We ran r2SCAN+rVV10 on Cd2GeS4 (space group I-42m) and found that its unit-cell volume (Z = 2) is 346.8 Å³.
We ran SevenNet-l3i5 (machine-learned potential) on CdTe (space group P6₃/mmc) and found that its volume of the unit cell (Z = 2) is 116.5 Å³.
We ran GGA-PBEsol on Ta₂CuAl (space group Pmmm) and found that its unit cell volume (Z = 1) is 61.61 Å³.
We ran vdW-DF3-opt1 on CsTlY₂Se₄ (space group P6̄m2) and found that its volume of the unit cell (Z = 1) is 236.8 Å³.
We ran GGA-PBE on SrLaCu₁₀ (space group P6/mmm) and found that its unit cell volume (Z = 1) is 194.4 Å³ and its volume per atom is 16.20 Å³.
We ran GGA-PBE on BaAl2 (space group P4/nmm) and found that its volume of the conventional unit cell is 176.2 Å³ and its number of formula units Z is 2.
When Zr₄InGe₇ (space group Pmm2) is calculated with r2SCAN meta-GGA, the volume of the unit cell is 227.6 Å³ and the number of atoms in the cell is 12.
When SrCaO2 (space group P4/mmm) is calculated with GGA-PBEsol, the unit cell volume is 61.18 Å³ and the number of formula units Z is 1.